the Bethe-Salpeter equation (on r2SCAN's bands) run on monoclinic SrAlTaO5 in C2/c, #15 finished: Eb^BSE (lowest singlet exciton) = 1.267 eV, energy of the first bright exciton relative to the lowest singlet exciton = 360 meV, total oscillator strength of the first bright excitonic transition = 0.70 per nm³, oscillator strength f of the lowest-energy bright exciton, maximized over light polarization = 2.1 per nm³, exciton singlet–triplet splitting = 231.3 meV
the Bethe-Salpeter equation (on r2SCAN's bands) run on hexagonal InAlSiO4 in P63, #173, gap: G0W0 finished: Eb^BSE (lowest singlet exciton) = 0.668 eV, energy of the first bright exciton relative to the lowest singlet exciton = 0.000 meV, splitting between the lowest singlet and the first non-dark singlet = 0.000 meV, total oscillator strength of the first bright excitonic transition = 5.84 per nm³, oscillator strength f of the lowest-energy bright exciton, maximized over light polarization = 8.8 per nm³, exciton singlet–triplet splitting = 984.5 meV
the Bethe-Salpeter equation (on r2SCAN's bands) run on monoclinic Hg2Zn2(SO4)3 in C2/c, #15 finished: Eb^BSE (lowest singlet exciton) = 0.881 eV, energy of the first bright exciton relative to the lowest singlet exciton = 0.000 meV, splitting between the lowest singlet and the first non-dark singlet = 0.000 meV, total oscillator strength of the first bright excitonic transition = 0.91 per nm³, oscillator strength f of the lowest-energy bright exciton, maximized over light polarization = 2.7 per nm³, exciton singlet–triplet splitting = 843.5 meV
the Bethe-Salpeter equation (on r2SCAN's bands) run on orthorhombic Ca2NbO3N in P212121, #19 finished: Eb^BSE (lowest singlet exciton) = 0.395 eV, energy of the first bright exciton relative to the lowest singlet exciton = 0.000 meV, splitting between the lowest singlet and the first non-dark singlet = 0.000 meV, total oscillator strength of the first bright excitonic transition = 0.85 per nm³, oscillator strength f of the lowest-energy bright exciton, maximized over light polarization = 2.5 per nm³, exciton singlet–triplet splitting = 90.5 meV
the Bethe-Salpeter equation (on r2SCAN's bands) run on GeSO4 in Pnma, gap: G0W0 finished: Eb^BSE (lowest singlet exciton) = 0.963 eV, energy of the first bright exciton relative to the lowest singlet exciton = 116 meV, splitting between the lowest singlet and the first non-dark singlet = 116 meV, total oscillator strength of the first bright excitonic transition = 2.40 per nm³, oscillator strength f of the lowest-energy bright exciton, maximized over light polarization = 7.2 per nm³, exciton singlet–triplet splitting = 1386.2 meV
the Bethe-Salpeter equation (on r2SCAN's bands) run on trigonal CaAgBr3 in P-3m1, #164, gap: HSE06 finished: Eb^BSE (lowest singlet exciton) = 0.829 eV, energy of the first bright exciton relative to the lowest singlet exciton = 0.000 meV, total oscillator strength of the first bright excitonic transition = 0.34 per nm³, oscillator strength f of the lowest-energy bright exciton, maximized over light polarization = 0.5 per nm³, exciton singlet–triplet splitting = 122.5 meV
the Bethe-Salpeter equation (on r2SCAN's bands) run on K2MgGeCl6 in Fm-3m finished: Eb^BSE (lowest singlet exciton) = 0.622 eV, energy of the first bright exciton relative to the lowest singlet exciton = 0.000 meV, total oscillator strength of the first bright excitonic transition = 4.21 per nm³, oscillator strength f of the lowest-energy bright exciton, maximized over light polarization = 4.2 per nm³, exciton singlet–triplet splitting = 949.1 meV
the Bethe-Salpeter equation (on r2SCAN's bands) run on SrHgO2 in R-3m finished: Eb^BSE (lowest singlet exciton) = 1.226 eV, exciton singlet–triplet splitting = 440.5 meV